Simulation summary

With r2SCAN, we obtain for Sc4SnSbN2 (P-6m2) a unscreened plasma energy of free electrons of 4.24 eV, a least unscreened plasma energy over polarisations of 2.11 eV, a lowest plasmon of 13.88 eV, a plasmonic quality −ε1/ε2 at 633 nm of 0.23 and a sunlight absorbed by an opaque piece of 42 %.
Calculations on Ti4IrZn (No. 12) with r2SCAN yield a unscreened plasma energy of free electrons of 2.82 eV, a least unscreened plasma energy over polarisations of 2.05 eV, a lowest plasmon of 15.74 eV, a sunlight absorbed by an opaque piece of 41 %, a daylight through a 10 nm film of 17 % and a width of hyperbolic range of 0.00 eV.
Calculations on Ca3Pd4P4 (No. 71) with r2SCAN yield a unscreened plasma energy of free electrons of 3.75 eV, a least unscreened plasma energy over polarisations of 3.36 eV, a lowest plasmon of 15.98 eV, a sunlight absorbed by an opaque piece of 52 %, a daylight through a 10 nm film of 49 % and a width of hyperbolic range of 0.00 eV.
Calculations on TiAu4 (No. 71) with r2SCAN yield a unscreened plasma energy of free electrons of 4.37 eV, a least unscreened plasma energy over polarisations of 3.63 eV, a lowest plasmon of 10.06 eV, a sunlight absorbed by an opaque piece of 44 %, a daylight through a 10 nm film of 20 % and a width of hyperbolic range of 0.00 eV.
Calculations on Zr5Pb3 (No. 193) with r2SCAN yield a unscreened plasma energy of free electrons of 2.41 eV, a least unscreened plasma energy over polarisations of 1.96 eV, a lowest plasmon of 15.58 eV, a sunlight absorbed by an opaque piece of 49 %, a daylight through a 10 nm film of 24 % and a width of hyperbolic range of 0.00 eV.
With r2SCAN, we obtain for TiCoPtGa (No. 216) a unscreened plasma energy of free electrons of 1.76 eV, a lowest plasmon of 15.06 eV, an interband onset of 0.84 eV, a sunlight absorbed by an opaque piece of 50 %, a daylight through a 10 nm film of 16 % and a mean interband ε2 from 800 to 2500 nm of 12.
Calculations on Sc6GeP2Se3 (No. 12) with r2SCAN yield a unscreened plasma energy of free electrons of 3.91 eV, a least unscreened plasma energy over polarisations of 3.41 eV, a lowest plasmon of 17.86 eV, a sunlight absorbed by an opaque piece of 60 %, a daylight through a 10 nm film of 42 % and a width of hyperbolic range of 0.05 eV.
With r2SCAN, we obtain for Sr3Zn3Al2 (No. 63) a unscreened plasma energy of free electrons of 3.02 eV, a least unscreened plasma energy over polarisations of 2.14 eV, a lowest plasmon of 11.00 eV, a plasmonic quality −ε1/ε2 at 633 nm of 0.28, a sunlight absorbed by an opaque piece of 40 % and a daylight through a 10 nm film of 28 %.
With r2SCAN, we obtain for LaMgSi3 (No. 63) a unscreened plasma energy of free electrons of 3.76 eV, a least unscreened plasma energy over polarisations of 3.12 eV, a lowest plasmon of 14.50 eV, a plasmonic quality −ε1/ε2 at 633 nm of 0.26, a sunlight absorbed by an opaque piece of 40 % and a daylight through a 10 nm film of 30 %.
Calculations on Ca2SbO2Se2 (No. 12) with r2SCAN yield a unscreened plasma energy of free electrons of 2.20 eV, a least unscreened plasma energy over polarisations of 0.39 eV, a lowest plasmon of 1.20 eV, an interband onset of 1.96 eV, a width of clear window above plasmon of 0.75 eV and a sunlight absorbed by an opaque piece of 74 %.
Calculations on TiIrPt2 (No. 123) with r2SCAN yield a unscreened plasma energy of free electrons of 4.61 eV, a least unscreened plasma energy over polarisations of 4.37 eV, a sunlight absorbed by an opaque piece of 38 %, a daylight through a 10 nm film of 8 %, a width of hyperbolic range of 0.00 eV and a mean interband ε2 from 800 to 2500 nm of 30.
Calculations on Mg3Rh3Ge (No. 166) with r2SCAN yield a unscreened plasma energy of free electrons of 3.71 eV, a least unscreened plasma energy over polarisations of 3.45 eV, a lowest plasmon of 16.98 eV, a sunlight absorbed by an opaque piece of 43 %, a daylight through a 10 nm film of 20 % and a width of hyperbolic range of 0.00 eV.
With r2SCAN, we obtain for La2PdPt4As3 (No. 115) a unscreened plasma energy of free electrons of 3.48 eV, a least unscreened plasma energy over polarisations of 1.93 eV, a lowest plasmon of 13.18 eV, a sunlight absorbed by an opaque piece of 50 %, a daylight through a 10 nm film of 28 % and a width of hyperbolic range of 0.00 eV.
Calculations on GaSnS2 (No. 140) with r2SCAN yield a unscreened plasma energy of free electrons of 3.62 eV, a least unscreened plasma energy over polarisations of 2.24 eV, a lowest plasmon of 2.55 eV, a width of clear window above plasmon of 0.00 eV and a sunlight absorbed by an opaque piece of 63 %.
With r2SCAN, we obtain for Cu10GaAl6 (P-31m) a unscreened plasma energy of free electrons of 6.29 eV, a lowest plasmon of 15.74 eV, a plasmonic quality −ε1/ε2 at 633 nm of 0.21, a sunlight absorbed by an opaque piece of 30 %, a daylight through a 10 nm film of 17 % and a width of hyperbolic range of 0.00 eV.
Calculations on PdPt2Au (No. 166) with r2SCAN yield a unscreened plasma energy of free electrons of 6.56 eV, a least unscreened plasma energy over polarisations of 5.48 eV, a plasmonic quality −ε1/ε2 at 633 nm of 0.85, a sunlight absorbed by an opaque piece of 25 %, a daylight through a 10 nm film of 22 % and a width of hyperbolic range of 0.00 eV.